Within r²SCAN, Mo4Fe2C (Fd-3m) is found to have a μ_0M_s of 0.54 T and a spin polarization ratio at the Fermi level of -10 %.
Fe3CoPd4 (C2/m) was studied in r²SCAN, where its μ_0M_s equals 1.39 T and its spin polarization ratio at the Fermi level equals -42 %.
Within r2SCAN+rVV10, Ag2IrCl6 (R-3) is found to have a μ_0M_s of 0.056 T and a spin polarization ratio at the Fermi level of -72 %.
Within r2SCAN+rVV10, Tl3PuSb2Se6 (C2/m) is found to have a μ_0M_s of 0.17 T.